Computed values

| Crystal | Space group | System | Method | Remark | Result |
|---|---|---|---|---|---|
| Ga1 Ir2 | C2/m | - | r2SCAN | - | DOS at E_F 0.55 per eV per atom |
| Bi4 Mg2 O15 Pb1 Ti3 | P1 | - | HSE06 | - | average volume per atom 14 A^3/atom |
| orthorhombic perovskite LaTmO3 | - | (010) slab, half a plane of LaO termination above O, from the bulk band edges | HSE06 | 4f levels left out | CBM depth below vacuum -1.7 eV |
| monolayer MoSSe (Se side down) contacted by aluminum(100) | - | - | r2SCAN+rVV10 | - | unrelaxed interfacial cleavage energy 0.407 J m-2; out-of-plane spacing between the 2D layer and the electrode 3.15 angstrom; work function Φ of the contact 4.42 eV; vacuum-level shift ΔE_vac upon sheet adsorption 0.798 eV |
| C6H12N2S2 | P21/c | - | r2SCAN+rVV10 | - | modulus of rigidity 7.3 GPa; tensile modulus 18.8 GPa; Poisson's ratio σ 0.29; density 1.50 g/cm3; bulk modulus (K) 14.5 GPa; universal elastic anisotropy index 1.3 |
| C8H17BrN2 | P21 | - | r2SCAN+rVV10 | - | elastic tensor component C44 6.8 GPa; elastic tensor component C55 5.0 GPa; elastic tensor component C66 4.6 GPa; elastic tensor component C15 -0.5 GPa; elastic tensor component C25 0.8 GPa; elastic tensor component C35 -0.1 GPa |
| Co1 Ta1 Ti2 | P4/mmm | - | r2SCAN | - | computed bandgap 0.0 eV |
| C14H13CuN5O2 | P-1 | - | r2SCAN+rVV10 | - | minimum carbon–hydrogen bond distance d_min 1.08 angstrom; N–N nearest-neighbor distance 1.16 angstrom; minimum carbon–nitrogen bond distance d_min 1.29 angstrom; minimum carbon–oxygen bond distance d_min 1.30 angstrom; C–C nearest-neighbor distance 1.37 angstrom; minimum copper–nitrogen bond distance d_min 1.92 angstrom |